Computed values

HfTiMn4 (space group R3m) was studied in r²SCAN, where its d ln M/d ln V equals 2.67.

Within r²SCAN, Fr2MnI2Cl4 (space group I4/mmm) ((001) plane strained biaxially by -1%) is found to have a lattice strain perpendicular to the (001) planes of 0.931 %.

CrCoRh2 (space group Pmmm) was studied in r²SCAN, where its reflectance at 450 nm equals 63 %, its reflectance at 550 nm equals 63 %, its reflectance at 633 nm equals 66 % and its reflectance at 650 nm equals 67 %.

Within r²SCAN, Pd2Bi (space group Cmcm) is found to have an Im ε_inter at ħω = 0.5 eV of 68, an Im ε_inter at ħω = 0.75 eV of 43, an Im ε_inter at ħω = 1 eV of 33, an Im ε_inter at ħω = 1.25 eV of 29, an Im ε_inter at ħω = 1.5 eV of 28 and an Im ε_inter at ħω = 2 eV of 24.

Within r²SCAN, CuAg3Au2 (space group P-1) is found to have a main component V_zz of the EFG tensor at Cu of -0.99 ×10²¹ V/m², a Cu-site field-gradient asymmetry parameter of 0.25, a magnitude of e²qQ/h at the Cu site of 5.26 MHz and a Cu NQR frequency ν_NQR (highest line) of 2.66 MHz.

Y3IrAl3Ge2 (space group P-62m) was studied in r²SCAN, where its main component V_zz of the EFG tensor at Ge equals -9.36 ×10²¹ V/m², its Ge-site field-gradient asymmetry parameter equals 0.00, its magnitude of e²qQ/h at the Ge site equals 44.3 MHz and its Ge NQR frequency ν_NQR (highest line) equals 7.39 MHz.

Within r2SCAN+U, FeGaF5 (space group C2/m) is found to have a largest magnetic moment from the spin density integrated over an atomic sphere of 3.41 Bohr magnetons.

GeAs2 (space group Pbam) was studied in r2SCAN+rVV10, where its bulk modulus divided by modulus of rigidity equals 1.52, its longitudinal speed of sound equals 3.17 km s⁻¹, its sound velocity v_T (shear mode) equals 1.87 km s⁻¹, its Debye-averaged speed of sound equals 2.08 km s⁻¹, its T_D equals 214 K and its minimum lattice contribution to the thermal conductivity equals 0.46 W m⁻¹ K⁻¹.

Al2CS (space group I-42d) was studied in DFT-LDA, where its calculated bandgap equals 1.6 eV.

Ca3VN3(001) (Cmcm) deposited on CuInS2(110) (I-42d) was studied in r2SCAN+rVV10, where its work of separation per unit area equals 1.49 J/m^2, its minimum atom–atom distance between film and substrate equals 2.41 angstrom and its interfacial dipole equals -1.89 eV.

ZrTa2Al (space group P4mm) was studied in r²SCAN, where its DOS at the Fermi level (SOC included) equals 0.72 per eV per atom and its E_coh with spin-orbit coupling equals 6.23 eV/atom.

Within HSE, the Cu interstitial in Si5O(PO4)6 (space group R-3) (remark: further charges may be stable) is found to have a (2+/+) level relative to the valence band maximum of 0.66 eV, a (2+/+) level's depth below the conduction band minimum of 7.19 eV, a (+/-) level relative to the valence band maximum of 5.31 eV and a (+/-) level's depth below the conduction band minimum of 2.54 eV.